We ran LAK on Cu5In4Co (P3m1, #156) (remark: doubtful: it includes the strain energy of another functional's geometry) and found that its formation energy is 0.31 eV per atom.

When Ti3O5 (C2/m) is calculated with DFT (PBEsol), the formation energy is -3.06 eV per atom. As measured, Ti3O5 (C2/m) has a formation enthalpy of -2457.7 kJ/mol (298 K).

We ran r2SCAN+rVV10 on MgS2O6·6H2O (P-1, #2) and found that its formation energy is -1.32 eV per atom.

When InB2N2Sb (P3m1, #156) is calculated with MS-B86bl (remark: doubtful: it includes the strain energy of another functional's geometry), the formation energy is 0.51 eV per atom.

We ran r2SCAN meta-GGA on Zn2AuBaP (I4mm, #107) and found that its formation energy is -0.63 eV per atom.

When Na2H2Te (C2/c, #15) is calculated with r2SCAN meta-GGA, the formation energy is -0.65 eV per atom.

When SrCaFeP2O8 (P-1, #2) is calculated with r2SCAN+U, the formation energy is -2.87 eV per atom.

We ran r2SCAN meta-GGA on Cu3Ni4Hf2 (C2/m, #12) and found that its formation energy is -0.32 eV per atom.

We ran DFT (PBEsol) on Al6Zn2Ru (P-62m, #189) and found that its formation energy is -0.19 eV per atom.

When FeCoMnNi (P2/m) is calculated with r2SCAN meta-GGA (remark: not the ground state; doubtful: it includes the strain energy of another functional's geometry), the formation energy is 0.11 eV per atom.

We ran r2SCAN meta-GGA on MoNbTi (P3m1, #156) and found that its formation energy is -0.08 eV per atom.

We ran r2SCAN meta-GGA on Bi2Ba2O5 (P21/c, #14) and found that its formation energy is -2.09 eV per atom.